Simulation summary

vdW-DF-C09 run on V3In [Pm-3n] finished: volume of the unit cell = 119.8 Å³, number of formula units Z = 2, volume per atom = 14.98 Å³
r2SCAN meta-GGA run on Th2Si [I4/mcm] finished: unit cell volume (12 atoms) = 327.1 Å³
r2SCAN meta-GGA run on rhombohedral lead tin selenide (PbSnSe₂) [R3m] finished: conventional cell volume (hexagonal axes, 12 atoms) = 357.5 Å³
PBE+D3(BJ) run on trigonal gallium aluminum antimonide (Ga₃AlSb₄) [P3m1] finished: volume of the conventional unit cell = 230.7 Å³, number of formula units Z = 1, volume per atom = 28.83 Å³
r2SCAN meta-GGA run on orthorhombic hafnium nitride (Hf₃N₄) [Pnma] finished: volume of the conventional unit cell = 338.7 Å³, number of formula units Z = 4, volume per atom = 12.10 Å³
PET-OMat-S (machine-learned potential) run on monoclinic Mg₄STe₃ [Cm] finished: unit cell volume = 500.1 Å³, number of formula units Z = 2
r2SCAN meta-GGA run on wurtzite GaSb [P63mc] finished: conventional cell volume (Z = 2) = 115.3 Å³
SevenNet-l3i5 (machine-learned potential) run on trigonal PbSi₂C₂Sn [P3m1] finished: conventional cell volume (6 atoms) = 107.2 Å³